PBE gives monoclinic NbTaV2O8 (Pm) a volume of the conventional unit cell of 135.8 Å³ and a number of formula units Z of 1.
PBEsol predicts that Bi2SO6 (Ccce) has a volume of the conventional unit cell (Z = 4) of 475.4 Å³ and a volume per atom of 13.21 Å³.
PBEsol gives trigonal BeCd3S3Se (P3m1) a volume of the conventional unit cell (Z = 1) of 181.8 Å³.
r²SCAN gives tetragonal Mo2Co4ZnLiN8 (P-42m) a volume of the conventional unit cell of 181.9 Å³, a number of formula units Z of 1 and a volume per atom of 11.37 Å³.
HSE06 predicts that orthorhombic BaCs2Te2 (Ibam) has a volume of the conventional unit cell of 1176 Å³ and a number of atoms in the cell of 20.
r2SCAN+rVV10 predicts that AlB2-type HfB2 (P6/mmm) has a volume of the conventional unit cell (3 atoms) of 29.49 Å³.
r²SCAN predicts that tetragonal CuMo2Ti2 (I4/mmm) has a volume of the conventional unit cell (10 atoms) of 151.5 Å³ and a volume per atom of 15.15 Å³.
r²SCAN gives trigonal Zn8AgMo (P-3m1) a volume of the conventional unit cell of 290.4 Å³ and a number of formula units Z of 2.
SevenNet-0 (machine-learned potential) predicts that monoclinic Hg2SSe (Cm) has a volume of the conventional unit cell of 694.5 Å³ and a number of formula units Z of 6.
PBE gives orthorhombic SnPd2Ge (Pmn21) a volume of the conventional unit cell (8 atoms) of 147.9 Å³ and a volume per atom of 18.49 Å³.
HSE06 predicts that trigonal Cu2NaKTe2 (P-3m1) has a volume of the conventional unit cell of 160.0 Å³, a number of formula units Z of 1 and a volume per atom of 26.66 Å³.
PBEsol gives rhombohedral Ge2SeTe (R-3m) a volume of the conventional unit cell (hexagonal axes) of 281.3 Å³ and a number of formula units Z of 3.
r²SCAN gives Y2Cu2Ga3 (C2/m) a volume of the conventional unit cell (Z = 2) of 253.5 Å³.
r²SCAN predicts that Cs2NaInCl6 (Fm-3m) has a volume of the conventional unit cell of 1177 Å³ and a number of atoms in the cell of 40.
PET-OMAD-S (machine-learned potential) gives α-GeTe (R3m) a volume of the conventional unit cell (hexagonal axes, 6 atoms) of 156.5 Å³.
r²SCAN predicts that NiGa2S4 (P-3m1) has a volume of the conventional unit cell of 140.3 Å³ and a number of formula units Z of 1.
PBE gives rhombohedral Os2LiK2O6 (R-3) a volume of the conventional unit cell (hexagonal axes) of 472.3 Å³ and a number of atoms in the cell of 33.
PBEsol gives alpha-Si3N4 a volume of the conventional unit cell (Z = 4) of 294.9 Å³ and a volume per atom of 10.53 Å³.
r2SCANh gives C (Fd-3m) a volume of the conventional unit cell (8 atoms) of 44.80 Å³ and a volume per atom of 5.600 Å³.
r2SCAN+rVV10 predicts that orthorhombic Bi3InNi2 (Cmcm) has a volume of the conventional unit cell (Z = 4) of 549.8 Å³.
r²SCAN predicts that tetragonal SnZrBa2O6 (P4/mmm) has a volume of the conventional unit cell (Z = 1) of 144.9 Å³.
PET-OMat-S (machine-learned potential) gives tetragonal ZnNaKTe2 (I-4m2) a volume of the conventional unit cell (Z = 2) of 325.7 Å³ and a volume per atom of 32.57 Å³.
SevenNet-0+D3(BJ) (machine-learned potential) predicts that RbPdO6Br (P312) has a volume of the conventional unit cell (9 atoms) of 144.7 Å³ and a volume per atom of 16.08 Å³.
r²SCAN gives orthorhombic Cu2V (Immm) a volume of the conventional unit cell (6 atoms) of 72.02 Å³.